First-principles data

10H-SiC (#156)
functional: r²SCAN
electron DOS effective mass: 1.2 mₑ
effective density of states in the conduction band at 300 K: 3.4e+19 per cm³
CB1–CB2 separation: 0.06 eV
effective hole mass: 1.4 mₑ
density-of-states mass m$_d$* for holes: 2.3 mₑ
N$_v$ at 300 K: 8.9e+19 per cm³
experiment: SiC (4H, P63mc): hole mass = 1 m_e (300 K)